formula & space group & method & result \\
\hline
CrSn2O5 & P-1 & r²SCAN+U & plasma energy 0.97 eV; Fermi velocity v$_F$ (rms) 1.53 ×10⁵ m/s; product of resistivity and mean free path 123 ×10⁻¹⁶ Ω m²; lowest free-carrier plasma energy 0.72 eV; ω$_p$,max 1.32 eV; product of bulk resistivity and mean free path (ρ$_{0λ}$) along the optimal axis 70.9 ×10⁻¹⁶ Ω m² \\
V6WFe5 & Immm & r2SCAN meta-GGA & plasma energy 3.78 eV; Fermi velocity v$_F$ (rms) 3.02 ×10⁵ m/s; product of resistivity and mean free path 11.3 ×10⁻¹⁶ Ω m²; lowest free-carrier plasma energy 3.64 eV; ω$_p$,max 3.93 eV; product of bulk resistivity and mean free path (ρ$_{0λ}$) along the optimal axis 10.5 ×10⁻¹⁶ Ω m² \\
YCoBN & P4/nmm & r2SCAN meta-GGA & plasma energy 2.47 eV; Fermi velocity v$_F$ (rms) 3.28 ×10⁵ m/s; product of resistivity and mean free path 30.7 ×10⁻¹⁶ Ω m²; lowest free-carrier plasma energy 2.41 eV; ω$_p$,max 2.50 eV; product of bulk resistivity and mean free path (ρ$_{0λ}$) along the optimal axis 27.6 ×10⁻¹⁶ Ω m² \\
RbLiI2Br6 & P1 & r²SCAN+rVV10 & plasma energy 3.18 eV; Fermi velocity v$_F$ (rms) 11.6 ×10⁵ m/s; product of resistivity and mean free path 56.2 ×10⁻¹⁶ Ω m²; lowest free-carrier plasma energy 0.02 eV; ω$_p$,max 5.51 eV; product of bulk resistivity and mean free path (ρ$_{0λ}$) along the optimal axis 18.8 ×10⁻¹⁶ Ω m² \\
ZnGa12Al7 & R-3 & r2SCAN meta-GGA & plasma energy 6.63 eV; Fermi velocity v$_F$ (rms) 8.99 ×10⁵ m/s; product of resistivity and mean free path 10.7 ×10⁻¹⁶ Ω m²; lowest free-carrier plasma energy 6.28 eV; ω$_p$,max 6.80 eV; product of bulk resistivity and mean free path (ρ$_{0λ}$) along the optimal axis 10.2 ×10⁻¹⁶ Ω m² \\
Ca$_2$YRh$_4$Sb$_3$ & P-4m2 & r2SCAN meta-GGA & plasma energy 2.59 eV; Fermi velocity v$_F$ (rms) 3.62 ×10⁵ m/s; product of resistivity and mean free path 27.9 ×10⁻¹⁶ Ω m²; lowest free-carrier plasma energy 2.45 eV; ω$_p$,max 2.85 eV; product of bulk resistivity and mean free path (ρ$_{0λ}$) along the optimal axis 24.6 ×10⁻¹⁶ Ω m² \\
anti-CdCl2-type diyttrium carbide & - & r²SCAN+rVV10 & plasma energy 2.49 eV; Fermi velocity v$_F$ (rms) 3.65 ×10⁵ m/s; product of resistivity and mean free path 29.3 ×10⁻¹⁶ Ω m²; lowest free-carrier plasma energy 1.70 eV; ω$_p$,max 2.80 eV; product of bulk resistivity and mean free path (ρ$_{0λ}$) along the optimal axis 23.0 ×10⁻¹⁶ Ω m² \\
Mg$_5$Ag$_6$Au & Immm & r2SCAN meta-GGA & plasma energy 7.06 eV; Fermi velocity v$_F$ (rms) 11.4 ×10⁵ m/s; product of resistivity and mean free path 11.8 ×10⁻¹⁶ Ω m²; lowest free-carrier plasma energy 6.70 eV; ω$_p$,max 7.56 eV; product of bulk resistivity and mean free path (ρ$_{0λ}$) along the optimal axis 10.4 ×10⁻¹⁶ Ω m² \\
Yb$_2$AmNbO$_6$ & Pc & r2SCAN meta-GGA & plasma energy 0.18 eV; Fermi velocity v$_F$ (rms) 0.16 ×10⁵ m/s; product of resistivity and mean free path 279 ×10⁻¹⁶ Ω m²; lowest free-carrier plasma energy 0.14 eV; ω$_p$,max 0.23 eV; product of bulk resistivity and mean free path (ρ$_{0λ}$) along the optimal axis 177 ×10⁻¹⁶ Ω m² \\
Mg$_2$Pd$_3$Si & R-3m & r2SCAN meta-GGA & plasma energy 3.43 eV; Fermi velocity v$_F$ (rms) 5.98 ×10⁵ m/s; product of resistivity and mean free path 27.1 ×10⁻¹⁶ Ω m²; lowest free-carrier plasma energy 2.56 eV; ω$_p$,max 4.71 eV; product of bulk resistivity and mean free path (ρ$_{0λ}$) along the optimal axis 15.4 ×10⁻¹⁶ Ω m² \\
Co$_6$Pt$_{12}$Cu & R-3 & r2SCAN meta-GGA & plasma energy 3.49 eV; Fermi velocity v$_F$ (rms) 2.89 ×10⁵ m/s; product of resistivity and mean free path 15.0 ×10⁻¹⁶ Ω m²; lowest free-carrier plasma energy 3.35 eV; ω$_p$,max 3.75 eV; product of bulk resistivity and mean free path (ρ$_{0λ}$) along the optimal axis 13.7 ×10⁻¹⁶ Ω m² \\
HfMnRu2 & Fm-3m & r2SCAN meta-GGA & plasma energy 3.44 eV; Fermi velocity v$_F$ (rms) 3.37 ×10⁵ m/s; product of resistivity and mean free path 15.0 ×10⁻¹⁶ Ω m² \\